Computed values

Formula, Space group, Functional, Result
HfSeTe, I212121, optB88-vdW, unit cell volume (Z = 4) 415.3 Å³
chalcopyrite-type zinc tin antimonide, -, LDA, unit cell volume (Z = 4) 483.8 Å³
BiSbTe3, R3m, PBE+D3(BJ), "unit cell volume (hexagonal axes, 15 atoms) 487.8 Å³"
CrBe2, P63/mmc, r²SCAN, unit cell volume 113.8 Å³; number of formula units Z 4